Calculated properties

Crystal; Space group; Functional; Result
Zn2InAl2; I4/mmm; r2SCAN; "unit-cell volume 183.1 Å³; number of atoms in the cell 10"
LaRh2GaGe; No. 107; HSE06; "conventional cell volume (10 atoms) 186.6 Å³; volume per atom 18.66 Å³"
Pb3ZnTe4; No. 166; GFN1-xTB (tight binding); "unit cell volume (hexagonal axes) 689.4 Å³; number of formula units Z 3"
HfTi4N5; No. 87; PBEsol; "cell volume V 196.5 Å³; number of formula units Z 2"